DFT results

Formula	Space group	System	Theory	Isotropic average of the lattice thermal conductivity κl at 300 K from MLP-based BTE calculations [W/(m·K)]	κph at 300 K along the most thermally conductive direction, from the BTE using a machine learning potential (MLP) [W/(m·K)]	Lattice thermal conductivity along the least conductive direction at 300 K (BTE, machine-learned potential) [W/(m·K)]	Lattice thermal conductivity anisotropy ratio κ_max/κ_min at 300 K (BTE, machine-learned potential)	Tr(κL)/3 of the isotope-pure crystal at 300 K from the phonon Boltzmann equation with an ML interatomic potential [W/(m·K)]	Mean relative phonon linewidth at 300 K (BTE, machine-learning potential) [%]
BaZrTe3	Pnma	temperature: 300, grain: 20	Boltzmann equation in PET-OMAD, on a structure that the potential relaxed and DFT didn't	0.94	1.22	0.72	1.71	0.95	5.22
Be4TeSe3	P-43m	temperature: 300, grain: 20	Boltzmann equation in PET-MAD, on a structure that the potential relaxed and DFT didn't	49.03	49.03	49.03	1.00	72.45	0.29
MgAlIrS4	Imma	temperature: 300	Boltzmann equation in PET-MAD, on a structure that the potential relaxed and DFT didn't	14.92	19.53	12.48	1.57	15.09	0.77